Computed values

r2SCAN+rVV10 run on Bi₄Ba₈OF₂(1 0 1) slab in #139, Ba termination above Bi, Ba and F, from the bulk band edges finished: E_vac − E_VBM = 2.56 eV
HSE06 hybrid DFT run on Cu₄CaSr₃O₈(0 0 1) slab in #47, CuO termination above SrO, CuO, SrO, CuO and CaO, from the bulk band edges finished: E_vac − E_VBM = 6.35 eV
HSE06 hybrid DFT run on cubic CaF₂(1 1 0) slab, half a plane of CaF₂ termination above CaF₂, from the bulk band edges finished: E_vac − E_VBM = 8.87 eV [measured: CaF2 (Fm-3m): surface ionisation energy = 11.96 eV (printed as work function, counted from valence band top)]
r2SCAN meta-GGA run on Sc₇NiCl₁₂(31-42) slab in #148, Sc termination above NiSc₅Cl₁₂, from the bulk band edges finished: E_vac − E_VBM = 3.50 eV
HSE06 hybrid DFT run on SrGeO3 in Pm-3m, (100) surface, ending in GeO2 over SrO, from the bulk band edges finished: E_vac − E_VBM = 7.39 eV
r2SCAN meta-GGA run on Al₅CuS₈(1 1 0) slab in #216, S (out of AlS₂) termination above AlS (out of AlS₂) and CuAl₃S₄, from the bulk band edges finished: E_vac − E_VBM = 5.81 eV
DFT (PBEsol) run on UPAs in P4/nmm, (100) surface, 3.8 Å film finished: E_vac − E_VBM = 5.37 eV
HSE06 hybrid DFT run on Ga₂InAg₃Se₆(1 0 5) slab in #82, Se termination above Ga, Se and InSe, from the bulk band edges finished: E_vac − E_VBM = 6.02 eV
r2SCAN+U run on LiCrP2O7 in P21, (001) surface, ending in O over PO and O, from the bulk band edges finished: E_vac − E_VBM = 9.30 eV
HSE06 hybrid DFT run on MgLa₂O₄(1 0 1) slab in #139, half a plane of MgO termination above O, from the bulk band edges finished: E_vac − E_VBM = 5.70 eV
DFT (PBEsol) run on Hf₃Lu₄O₁₂(1 1 0) slab in #2, 7.8 Å thick layer finished: E_vac − E_VBM = 6.01 eV
r2SCAN+U run on NiBaF₄(0 1 0) slab in #36, F termination above F and Ba, from the bulk band edges finished: E_vac − E_VBM = 7.60 eV
HSE06 hybrid DFT run on UNaO₃(1 0 0) slab in #62, 2 O termination above NaO, from the bulk band edges finished: E_vac − E_VBM = 5.86 eV
r2SCAN meta-GGA run on Ba₅Nb₂O₁₁(1 1 0) slab in #15, half a plane of Ba₄O₂ termination above O, from the bulk band edges finished: E_vac − E_VBM = 3.83 eV
r2SCAN+U run on Fe₂Sr₃O₅(0 0 1) slab in #71, O termination above Sr, from the bulk band edges finished: E_vac − E_VBM = 2.91 eV
HSE06 hybrid DFT run on LaCuMgS3 in P21/m, (001) surface, ending in S over MgS, from the bulk band edges finished: E_vac − E_VBM = 5.65 eV
r2SCAN meta-GGA run on ordered Ge₀.₁₈₇₅Si₀.₈₁₂₅(-2 1 1) slab in #1, GeSi₇ termination above Ge₂Si₆, from the bulk band edges finished: E_vac − E_VBM = 5.13 eV
PBEsol+D3(BJ) run on InCdAgSe₃(0 1 0) slab in #8, 8.5 Å thick layer finished: E_vac − E_VBM = 5.53 eV
HSE06 hybrid DFT run on ZnHgMg₂Se₄(0 0 1) slab in #121, half a plane of HgZn termination above 2 Se, from the bulk band edges finished: E_vac − E_VBM = 6.55 eV
r2SCAN meta-GGA run on Na₂KSb(0001) slab in #164 finished: E_vac − E_VBM = 1.90 eV
r2SCAN+SOC run on SnLa₂Se₅(1 0 0) slab in #55, 8.1 Å thick layer finished: E_vac − E_VBM = 6.02 eV
HSE06 hybrid DFT run on ZnK₃H₅(1 0 0) slab in #140, K termination above 2 H, from the bulk band edges finished: E_vac − E_VBM = 4.36 eV
r2SCAN meta-GGA run on Sn₄MgTe₅(11-20) slab in #166, 8.8 Å thick layer finished: E_vac − E_VBM = 4.95 eV
r2SCAN meta-GGA run on EuAl₃B₄O₁₂(1 1 0) slab in #5, O termination above O, B and EuO, from the bulk band edges finished: E_vac − E_VBM = 7.12 eV
HSE06 hybrid DFT run on marcasite-type RuSb₂(0 0 1) slab in #58, half a plane of RuSb₂ termination above RuSb₂, from the bulk band edges finished: E_vac − E_VBM = 4.51 eV
HSE06 hybrid DFT run on AlGaCu₂Se₄(0 0 1) slab in #121, half a plane of Cu termination above 2 Se, from the bulk band edges finished: E_vac − E_VBM = 5.19 eV
HSE06 hybrid DFT run on NbSbF₁₀(0 1 -4) slab in #2, 4 F (out of 7 F) termination above 3 F (out of 7 F) and Nb₂Sb₂F₆, from the bulk band edges finished: E_vac − E_VBM = 12.15 eV
HSE06 hybrid DFT run on ZrMnSr₂O₆(3 1 1) slab in #225, 2 O (out of SrO₃) termination above Zr, from the bulk band edges finished: E_vac − E_VBM = 7.19 eV
r2SCAN+rVV10 run on Rb5PdO2Te in P4/mmm, (101) surface finished: E_vac − E_VBM = 1.45 eV
r2SCAN+U run on CaVO3 in P-1, (110) surface, ending in O over O and Ca, from the bulk band edges finished: E_vac − E_VBM = 4.05 eV
r2SCAN+rVV10 run on Ba₃P₂(1 1 1) slab in #206, 3 Ba termination above 3 Ba and 3 Ba, from the bulk band edges finished: E_vac − E_VBM = 2.49 eV
r2SCAN+rVV10 run on AgSbSe(0 1 1) slab in #14 finished: E_vac − E_VBM = 5.11 eV